## Y4Sc2C3S3 (C2/c, monoclinic)
r2SCAN shifted to the HSE06 gap results
calculated absorption threshold measured from the band-gap energy: 0.42 eV
photon energy at which the direct absorption coefficient reaches 10 μm⁻¹: 1.28 eV
direct-transition absorption coefficient α(589 nm): 19 per μm
ideal PCE at 0.5 μm absorber thickness (direct transitions only): 14.9 %